DFT results

Al2TeO6 [P312] | r²SCAN+rVV10 | cell volume V: 85.59 Å³ | number of formula units Z: 1
PtPdCa2O6 [#149] | SevenNet-0 (machine-learned potential) | volume of the conventional unit cell (Z = 1): 141.1 Å³ | volume per atom: 14.11 Å³
Al2Mg [#63] | r²SCAN | cell volume: 213.6 Å³ | number of atoms in the cell: 12 | volume per atom: 17.80 Å³
NbLaBa2O6 [#12] | r²SCAN | volume of the unit cell (Z = 2): 323.2 Å³ | volume per atom: 16.16 Å³
HfZnN2 [#166] | r²SCAN | cell volume (hexagonal axes): 133.6 Å³ | number of formula units Z: 3 | volume per atom: 11.13 Å³
ordered Sn0.25Si0.75C [#215] | LDA | unit cell volume (8 atoms): 90.62 Å³
YB6 (yttrium hexaboride) [#221] | TPSS | unit-cell volume: 68.46 Å³ | number of atoms in the cell: 7
AlIn3SbAs3 [#38] | GGA-PBEsol | unit-cell volume: 454.4 Å³ | number of formula units Z: 2
Mg3Zn5O8 [P3m1] | rigid-ion Morse (force field) | cell volume (16 atoms): 188.6 Å³
Ga2AgTi [#123] | PET-OMAD-S (machine-learned potential) | volume of the unit cell: 62.26 Å³ | number of atoms in the cell: 4
Sc4Rh8Zn2AlGa [I4/mmm] | PET-OMat-S (machine-learned potential) | cell volume V: 485.7 Å³ | number of formula units Z: 2
Mo3NbSe8 [#25] | r²SCAN+D3(BJ) | cell volume V: 249.2 Å³ | number of atoms in the cell: 12